* tetragonal Al2InP2As [I-4m2]: PBEsol lowest optical-branch frequency at the BZ center (negative for an imaginary mode) 78.43 1/cm, average high-frequency dielectric constant 9.573, orientation-averaged linear thermal expansion coefficient αL(300 K) 3.770 ×10⁻⁶ K⁻¹, Grüneisen coefficient at a temperature of 300 K 0.534, heat capacity at 300 K under constant pressure 131.16 J/(mol K), third-law entropy at 298.15 K 162.18 J/(mol K)
* rhombohedral BiLi4S2Cl3 [R-3m]: PBEsol, harmonic ratio of upper to lower edge frequency of the lowest phonon band gap (PBEsol, 1 if no gap) 1, zero-point vibrational energy calculated with PBEsol 31.7 meV atom⁻¹, phonon entropy at 298 K calculated with the PBEsol functional 331 J/(mol K), constant-volume heat capacity at 298 K (PBEsol, harmonic approximation) 234 J/(mol K)
* NiAs-type PbPt: PBEsol lowest optical-branch frequency at the BZ center (negative for an imaginary mode) 73.66 1/cm, orientation-averaged linear thermal expansion coefficient αL(300 K) 12.57 ×10⁻⁶ K⁻¹, linear thermal expansion coefficient perpendicular to the c axis at 300 K 17.36 ×10⁻⁶ K⁻¹, linear thermal expansivity along c at 300 K 2.999 ×10⁻⁶ K⁻¹, Grüneisen coefficient at a temperature of 300 K 2.208, heat capacity at 300 K under constant pressure 50.88 J/(mol K)
* HfPdSi [F-43m]: PET-OMAD-S (machine-learned potential) lowest optical-branch frequency at the BZ center (negative for an imaginary mode) 196.9 1/cm, orientation-averaged linear thermal expansion coefficient αL(300 K) 7.742 ×10⁻⁶ K⁻¹, Grüneisen coefficient at a temperature of 300 K 1.747, heat capacity at 300 K under constant pressure 69.96 J/(mol K), third-law entropy at 298.15 K 93.78 J/(mol K)
* Y3Cu3Sb4 [I-43d]: r²SCAN, harmonic, at constant volume harmonic heat capacity at 298 K by r2SCAN 240 J/(mol K)
* cubic Pd4LaCa3 [Im-3m]: r²SCAN, quasi-harmonic to first order, at constant pressure, with the electrons' part, if any constant-pressure heat capacity Cp at 300 K computed with the r2SCAN functional 202.4 J/(mol K)
* zinc-blende ZnSe [F-43m]: PET-OMAD-S (machine-learned potential) orientation-averaged linear thermal expansion coefficient αL(300 K) 6.957 ×10⁻⁶ K⁻¹, Grüneisen coefficient at a temperature of 300 K 0.744, heat capacity at 300 K under constant pressure 47.54 J/(mol K), third-law entropy at 298.15 K 72.46 J/(mol K) [experiment: linear thermal expansion coefficient = 7.4 10⁻⁶/K (zinc blende), Grüneisen parameter = 0.75 (high-temperature value, thermal expansion), heat capacity = 49 J/(mol K) (sphalerite), standard entropy = 16.8 cal/(mol K) (298 K)]
* tetragonal HgTlLiSe2 [I-4m2], element: Tl: a learned potential, harmonic, at constant volume, on a structure that the potential relaxed and DFT didn't harmonic vibrational heat capacity at T = 298 K using a machine-learning force field (MLFF) 119.0 J/(mol K)
* tetragonal Ru2NbTaSb2 [P-4m2]: PBEsol orientation-averaged linear thermal expansion coefficient αL(300 K) 5.763 ×10⁻⁶ K⁻¹, Grüneisen coefficient at a temperature of 300 K 1.622, heat capacity at 300 K under constant pressure 141.36 J/(mol K), third-law entropy at 298.15 K 187.56 J/(mol K)
* orthorhombic SnCs2Sb2 [Ibam], temperature: 600: PET-MAD, anharmonic (SCPH), on a structure that the potential relaxed and DFT didn't vibrational entropy at 600 K from SCPH with a machine-learning potential 355.5 J/(mol K)
* hexagonal SnNi2Tb [P6_3/mmc]: a learned potential, quasi-harmonic to first order, at constant pressure, on a structure that the potential relaxed and DFT didn't constant-pressure heat capacity at 300 K from a machine-learning potential 97.6 J/(mol K)
* trigonal Cd2CaAs2 [P-3m1]: PBEsol third-law entropy at 298.15 K 200.60 J/(mol K)